CHfSnTi in No. 164 by r²SCAN -> spectral reflectance R(λ) at 450 nm 48 %, spectral reflectance R(λ) at 550 nm 48 %, spectral reflectance R(λ) at 633 nm 47 %, spectral reflectance R(λ) at 650 nm 47 %